Calculated properties

Task: estimate the DFT (r2SCAN) result for Y12Fe6Al (Im-3, #204).
Answer: Drude plasma energy ħΩ_p 1.68 eV, Fermi velocity v_F (rms) 1.79 ×10⁵ m/s, product of resistivity and mean free path 32.8 ×10⁻¹⁶ Ω m² and degree of transport spin polarisation 0.0 %

Task: estimate the r2SCAN+U result for Pb2MgNpO6 (C2/m, #12).
Answer: nearest-neighbour Np–O distance 1.97 angstrom, nearest-neighbour Mg–O distance 2.11 angstrom and nearest-neighbour Pb–O distance 2.53 angstrom

Measurements on In2Te (phase not stated) find a density of 6.47 g/cm³.
Task: estimate the DFT (PBEsol) result for In2Te (C2/m, #12).
Answer: unit-cell parameter a 12.95 angstrom, unit-cell edge length b 4.348 angstrom, density ρ 6.709 g/cm3, mean nearest-neighbour distance 3.046 angstrom, cell angle beta (conventional cell) 90.82 ° and average distance from Te to its 6 nearest neighbors 3.085 angstrom

Task: estimate the DFT (r2SCAN) result for Ni6CuGa5 (Cmmm, #65).
Answer: small-sphere absorption in water over the 400–700 nm range 24 μm²/μm³ and small-sphere absorption in water over the 700–1350 nm range 8.0 μm²/μm³

Q: What does r2SCAN+rVV10 shifted to the HSE06 gap give for Rb2SiOSe2 (C2/m, #12)?
A: The refractive index for 589 nm light polarised parallel to the b-axis is 1.79, the n (λ = 589 nm, E at 59° to c) is 1.86 and the n(589 nm) at 19° from the a axis is 2.04.

Task: estimate the DFT (r2SCAN) result for the (0 0 1) NdRh2Si2 surface (I4/mmm, #139) (Si termination above 2 Rh).
Answer: E_vac − E_F 4.71 eV

Task: estimate the DFT (r2SCAN) result for Sr2Pt3O8 (C2/m, #12) (spin polarisation off).
Answer: density ρ 8.02 g/cm3 and energy of cohesion 4.83 eV per atom

Q: What does r2SCAN+rVV10 give for KHgOCl (Pmma, #51)?
A: The abs(C_Q) for O is 8.61 MHz and the highest zero-field quadrupole resonance frequency of the O nuclei is 2.50 MHz.

Q: What does DFT (r2SCAN) give for TaNbFe (Ima2, #46)?
A: The average QTAIM charge of Ta is 0.49 e, the average QTAIM charge of Nb is 0.61 e and the average QTAIM charge of Fe is -1.10 e.

Task: estimate the hybrid DFT (HSE06) result for Tl3NdEr2S6 (C2/m, #12) (remark: 4f levels left out).
Answer: theoretical minimum direct band gap 2.46 eV, theoretical band gap including spin-orbit coupling 1.99 eV and theoretical direct band gap with SOC 2.30 eV

Q: What does DFT (r2SCAN) give for NiSnAs (P21/c, #14)?
A: The Drude plasma energy ħΩ_p is 2.43 eV, the Fermi velocity v_F (rms) is 4.67 ×10⁵ m/s, the product of resistivity and mean free path is 42.6 ×10⁻¹⁶ Ω m², the plasma frequency along the direction where it is lowest is 2.00 eV, the largest principal plasma frequency is 3.05 eV and the figure of merit ρλ along the optimal transport axis is 29.1 ×10⁻¹⁶ Ω m².

Q: What does r2SCAN+rVV10 give for a film of Nb2AlC(0001) [P63/mmc] on Ge2Sb2Te5(0001) [P-3m1]?
A: The closest atomic contact across the interface is 2.73 angstrom and the interface dipole potential step ΔV is 0.45 eV.